Computed values

compound & space group & method & direct absorption edge (α = 1 μm⁻¹) [eV] & calculated onset–gap separation (E$_{onset}$ − E$_{gap}$) [eV] & direct absorption edge (α = 10 μm⁻¹) [eV] & optical absorption coefficient for vertical transitions at a wavelength of 589 nm [per μm] & maximum theoretical PV efficiency for a 0.5-micrometer-thick absorber (direct absorption only) [%] \\
\hline
potassium cyanide & Pmmn, #59 & r²SCAN shifted to the HSE06 gap & 7.14 & 0.25 & 7.51 & 0.00 & 0.0 \\
potassium hydrogen disilicate & C2/m, #12 & r²SCAN shifted to the HSE06 gap & 7.11 & 0.48 & 8.81 & 0.00 & 0.0 \\
Ni$_2$FePaO$_6$ & R3, #146 & r²SCAN+U shifted to the HSE06 gap & 3.55 & 0.15 & 3.82 & 0.00 & 1.0 \\
Ba$_3$Fe$_2$TiO$_8$ & Ama2, #40 & r²SCAN+U shifted to the HSE06 gap & 3.34 & 0.28 & 3.63 & 0.00 & 2.0 \\
Ba$_2$CrF$_6$ & Cmce, #64 & r²SCAN+U shifted to the HSE06 gap & 4.18 & 0.08 & 4.24 & 0.00 & 0.0 \\
Sr2LuNbO6 & P21/c & r²SCAN shifted to the HSE06 gap & 4.98 & 0.11 & 5.11 & 0.00 & 0.0 \\
Ba2ScCl7 & P21/c & r²SCAN+rVV10 shifted to the HSE06 gap & 5.32 & 0.19 & 5.67 & 0.00 & 0.0 \\
Zn(N3)2 & C2 & r²SCAN shifted to the HSE06 gap & 5.25 & 0.26 & 5.35 & 0.00 & 0.0 \\
BaCoO$_2$Br & Cmcm, #63 & r²SCAN+U shifted to the HSE06 gap & 3.68 & 0.00 & 4.83 & 0.00 & 0.6 \\
CsSb$_4$F$_{13}$ & I-4, #82 & r²SCAN shifted to the HSE06 gap & 6.31 & 0.27 & 6.52 & 0.00 & 0.0 \\
Sc$_2$CrVO$_6$ & R3, #146 & r²SCAN+U shifted to the HSE06 gap & 3.23 & 0.04 & 4.22 & 0.00 & 0.8 \\
Cm$_2$O$_2$(CN$_2$) & P-3m1, #164 & r²SCAN shifted to the HSE06 gap & 4.72 & 0.15 & 4.90 & 0.00 & 0.0 \\
MnGa$_2$Br$_6$Cl$_2$ & C2/m, #12 & r²SCAN+U+rVV10 shifted to the HSE06 gap & 4.53 & 0.29 & 4.96 & 0.00 & 0.0 \\
CsTl$_2$Br$_2$Cl & I4/mmm, #139 & r²SCAN+rVV10 shifted to the HSE06 gap & 3.55 & 0.02 & 4.20 & 0.00 & 1.1 \\
LiBrO4·H2O & C2/c & r²SCAN shifted to the HSE06 gap & 6.11 & 0.45 & 6.49 & 0.00 & 0.0 \\
K$_4$Be$_3$O$_5$ & C2/c, #15 & r²SCAN shifted to the HSE06 gap & 5.10 & 0.23 & 6.71 & 0.00 & 0.0 \\